DFT results

Compound & Symmetry & Method & Bulk modulus [GPa] \\
\hline
CuZn10Ga3Al4TaV5N24 & P1, No. 1 & DFT (r2SCAN) & 180 \\
BaNi2Ge & Pmmn & DFT (r2SCAN) & 66 \\
Ti3Rh2IrGa3 & P-62m & DFT (r2SCAN) & 185 \\
Nb6VAl & Pm-3, No. 200 & DFT (r2SCAN) & 168 \\